We ran HSE on Sr2Ga2Al (space group C2/m) (remark: doubtful: it includes the strain energy of another functional's geometry) and found that its E_f is -0.40 eV atom⁻¹.
When Ga5P3Te3 (space group Pmm2) is calculated with r2SCAN+rVV10, the Ga-projected mean phonon frequency is 171 cm⁻¹, the P-projected mean phonon frequency is 306 cm⁻¹ and the Te-projected mean phonon frequency is 111 cm⁻¹.
When Zr3Re2OsSi2B (space group #38) is calculated with r²SCAN, the net magnetization is 0.00 Bohr magnetons per atom.
When ZnSbF5 (space group C2/c) is calculated with r²SCAN, the bulk/shear modulus ratio is 2.66, the longitudinal sound velocity is 3.71 km s⁻¹, the shear-wave speed cs is 1.86 km s⁻¹, the average elastic wave velocity vm is 2.08 km s⁻¹, the characteristic Debye temperature Θ is 253 K and the κ_min is 0.69 W/m·K.
We ran r²SCAN on η-Ti3NiAl2O and found that its unscreened free-carrier plasma energy ħω_p is 1.76 eV, its energy of the lowest-lying plasmon is 17.10 eV, its plasmonic figure of merit −ε′/ε″ at 633 nm is 0.03, its solar-weighted absorptance of an optically thick sample is 45 %, its daylight transmittance of a 10 nm film is 29 % and its average interband ε₂ between 800 and 2500 nm is 40.
We ran r2SCAN+rVV10 on potassium thallium neptunium bromide (KTl2NpBr8) (space group #12) and found that its computed band-gap energy is 0.10 eV.
When calcium chromium niobium oxide (Ca2CrNbO6) (space group #14) is calculated with r2SCAN+U, the one-dimensional rms displacement of Ca atoms at 298 K is 0.081 Å, the one-dimensional rms displacement of Cr atoms at 298 K is 0.053 Å, the one-dimensional rms displacement of Nb atoms at 298 K is 0.053 Å and the one-dimensional rms displacement of O atoms at 298 K is 0.076 Å.
When TiCu3Zn intermetallic (space group #63) is calculated with r²SCAN, the unscreened free-carrier plasma energy ħω_p is 3.58 eV, the lowest principal unscreened plasma frequency is 2.51 eV, the energy of the lowest-lying plasmon is 13.63 eV, the solar-weighted absorptance of an optically thick sample is 46 %, the daylight transmittance of a 10 nm film is 30 % and the energy width ΔE of the hyperbolic window is 0.00 eV.
We ran rVV10 on C6H10S2 (space group #14) and found that its atomic volume is 10.5 Å3/atom.
We ran r²SCAN on Y2Tl3 intermetallic (space group #83) and found that its net magnetization is 0.00 Bohr magnetons per atom.
We ran PBEsol on HSE06 bands+SOC on GaAlB2N4 (space group Pm) (-3% biaxial strain in the (010) plane) and found that its direction-averaged μe at room temperature is 148.6 cm2/V·s, its mean electron mobility in the plane of strain at room temperature is 95.32 cm2/V·s, its out-of-plane component of the electron mobility μn under in-plane strain (300 K) is 255.0 cm2/V·s, its hole mobility μh at room temperature (averaged over directions) is 81.61 cm2/V·s, its average μh in the strain plane at room temperature is 38.22 cm2/V·s and its hole mobility μ⊥ at room temperature (perpendicular to the strain plane) is 168.4 cm2/V·s.
We ran r2SCAN with HSE06 band edges on Ge_Hg in Ag2HgGeS4 (space group #7) (remark: further charges may be stable) and found that its zero-phonon line (ZPL) for hole capture at q = 0 is 0.80 eV, its Franck-Condon shift dFC for capture of a hole by a center of charge 0 is 0.37 eV, its avg. phonon energy (h⁺ capture at q = 0) is 26 meV, its HR factor S, lower limit (h⁺ capture, charge state 0) is 14.2, its classical energy barrier for hole capture by multiphonon emission at charge 0 is 0.12 eV and its peak emission energy Eem for hole capture at charge 0 (if radiative) is 0.43 eV.